DFT results

With PBEsol, we obtain for LiZn2AlSe4 (I-4) a C13 of 42.48 GPa, a C33 of 73.22 GPa, a C44 of 29.91 GPa, a νH of 0.310, a vL (polycrystal) of 4.321 km/s and a shear sound speed (polycrystalline) of 2.268 km/s. Calculations on SrNi2P3 (P2_1/c) with r2SCAN yield an E_form of -0.75 eV/atom.